Simulation summary

We ran PBEsol, quasi-harmonic to first order, at constant pressure, with the electrons' part, if any on Zr₆Ru₇Al₁₆ in Fm3̄m and found that its PBEsol specific heat at constant pressure at room temperature is 673 J/(mol K).
When SrCoPdAs₂ in I4̄m2 is calculated with r2SCAN meta-GGA, the energy above the convex hull is 63 meV per atom, the cohesive energy is 3.95 eV per atom, the density of states at the Fermi level is 0.48 per eV per atom, the unrenormalised electronic heat capacity coefficient is 5.65 mJ/(mol K²) and the volumetric mass density is 6.81 g/cm3.
When LiUSnS4 in Imma is calculated with r2SCAN+rVV10, the energy above the convex hull is 88 meV per atom, the cohesive energy is 4.56 eV per atom, the density of states at the Fermi level is 0.23 per eV per atom, the unrenormalised electronic heat capacity coefficient is 3.71 mJ/(mol K²), the volumetric mass density is 4.71 g/cm3 and the formation energy with SOC is -1.218 eV per atom.
We ran PBEsol+DMFT on TiCoSi in P4/nmm and found that its electronic heat capacity coefficient is 8.151 mJ/(mol K²).
When amorphous As9S85Se6 is calculated with r2SCAN+rVV10 (remark: a learned potential made the glass), the phonon entropy Sph (T = 300 K) is 4.07 k_B per atom and the vibrational zero-point energy is 40.7 meV per atom.
When Y₃HgCd₃Ga₂ in P6̄2m is calculated with r2SCAN meta-GGA, the energy above the convex hull is 0.0 meV per atom, the cohesive energy is 3.01 eV per atom, the density of states at the Fermi level is 0.32 per eV per atom, the unrenormalised electronic heat capacity coefficient is 6.75 mJ/(mol K²), the volumetric mass density is 7.67 g/cm3 and the formation energy with SOC is -0.611 eV per atom.
When Sc₂AsSe in Pmmn is calculated with r2SCAN meta-GGA, the energy above the convex hull is 9 meV per atom, the cohesive energy is 5.12 eV per atom, the density of states at the Fermi level is 0.37 per eV per atom, the unrenormalised electronic heat capacity coefficient is 3.48 mJ/(mol K²) and the volumetric mass density is 4.94 g/cm3.
When La₂Ir₄AsP₃ in P4̄m2 is calculated with r2SCAN meta-GGA, the energy above the convex hull is 62 meV per atom, the cohesive energy is 5.98 eV per atom, the density of states at the Fermi level is 0.41 per eV per atom, the unrenormalised electronic heat capacity coefficient is 9.7 mJ/(mol K²), the volumetric mass density is 11.6 g/cm3 and the formation energy with SOC is -1.030 eV per atom.
We ran r2SCAN meta-GGA on Ta₆Mo₅Ir in Immm and found that its energy above the convex hull is 0.0 meV per atom, its cohesive energy is 7.25 eV per atom, its density of states at the Fermi level is 0.50 per eV per atom, its unrenormalised electronic heat capacity coefficient is 14.0 mJ/(mol K²), its volumetric mass density is 14.73 g/cm3 and its formation energy with SOC is -0.347 eV per atom.
We ran r2SCAN meta-GGA on ZrIr₂Si₂ in P4/nmm and found that its energy above the convex hull is 11 meV per atom, its cohesive energy is 6.86 eV per atom, its density of states at the Fermi level is 0.55 per eV per atom, its unrenormalised electronic heat capacity coefficient is 6.45 mJ/(mol K²), its volumetric mass density is 11.24 g/cm3 and its formation energy with SOC is -0.992 eV per atom.
We ran r2SCAN+rVV10 on Rb₃Sc₃CrTe₈ in R3̄m and found that its energy above the convex hull is 44 meV per atom, its cohesive energy is 3.81 eV per atom, its density of states at the Fermi level is 0.16 per eV per atom, its unrenormalised electronic heat capacity coefficient is 5.5 mJ/(mol K²), its volumetric mass density is 4.72 g/cm3 and its formation energy with SOC is -1.211 eV per atom.
When Zr₂NiSn in P2₁/m is calculated with r2SCAN meta-GGA, the energy above the convex hull is 141 meV per atom, the cohesive energy is 5.30 eV per atom, the density of states at the Fermi level is 0.72 per eV per atom, the unrenormalised electronic heat capacity coefficient is 6.80 mJ/(mol K²), the volumetric mass density is 7.45 g/cm3 and the formation energy with SOC is -0.477 eV per atom.